Calculated properties

tetragonal In1 O4 Os1 (space group P4̄2₁m, no. 113) | r2SCAN | calculated band gap: 0.32 eV
monoclinic Ag2 Mg1 Mn1 O4 (space group P2/m, no. 10) | HSE12s | calculated band gap: 1.50 eV
Zn4SeS3 (space group R3m) | HSE06 | calculated band gap: 2.73 eV
trigonal Ga2 Pt2 Sc1 Sr1 (space group P3̄m1, no. 164) | HSE06 | calculated band gap: 0.00 eV
Ni2AuTe3 (space group P-3m1) | HSE06 | calculated band gap: 0.00 eV
trigonal Cl6 In1 Sr1 Y1 (space group P3̄1c, no. 163) | HSE06 | calculated band gap: 4.42 eV
orthorhombic Am1 Cd1 O7 Sb1 Ti1 (space group Imma, no. 74) | HSE06 | calculated band gap: 2.54 eV
trigonal Co2 P2 Ti1 (space group P3̄m1, no. 164) | mBEEF | calculated band gap: 0.00 eV
alpha-SrSiO3 (space group C2/c), -1.5% biaxial strain in the (010) plane, other dimensions held | r2SCAN+D4 | calculated band gap: 5.42 eV
tetragonal Hf1 Rh4 Zn2 Zr1 (space group P4/mmm, no. 123) | r2SCAN | calculated band gap: 0.00 eV
monoclinic Cd1 Cu2 S1 Se3 Si1 (space group Cm, no. 8), +1.6% strain along [100], no Poisson relaxation | PBEsol | calculated band gap: 0.44 eV
orthorhombic Cu1 Ge4 Zr2 (space group Cmcm, no. 63) | r2SCAN | calculated band gap: 0.00 eV
triclinic Cu1 F6 Li2 Pd1 (space group P1, no. 1) | HSE06 | calculated band gap: 3.93 eV
Tl4CaMn3F12 (space group Im-3m) | HSE06 | calculated band gap: 4.06 eV
tetragonal Al1 Co5 (space group P4/mmm, no. 123), with the lattice vectors of Pt₅Al | HSE06 | calculated band gap: 0.00 eV
tetragonal Cu2 Ru1 W1 (space group I4̄m2, no. 119) | HSE06 | calculated band gap: 0.00 eV
rhombohedral Be2 Mg3 Se2 Te3 (space group R3m, no. 160) | SCAN+rVV10 | calculated band gap: 1.88 eV
cubic Ga1 Hf1 In1 Y1 (space group F4̄3m, no. 216) | HSE06 | calculated band gap: 0.00 eV
KLiIn2Br8 (space group I-4m2) | HSE06 | calculated band gap: 3.92 eV
PtAgCu2 (space group Pmm2) | LDA | calculated band gap: 0.00 eV
cubic O6 Pu1 Ra2 Ti1 (space group Fm3̄m, no. 225) | HSE06 | calculated band gap: 3.43 eV
orthorhombic rubidium lead bromide (space group Pnma, no. 62), with the lattice vectors of CsPbBr₃ | r2SCAN | calculated band gap: 3.31 eV
WNbMo4 (space group P-3m1) | r2SCAN+SOC | calculated band gap: 0.00 eV
Ag2CdSiO4 (space group I-4) | HSE06 | calculated band gap: 1.24 eV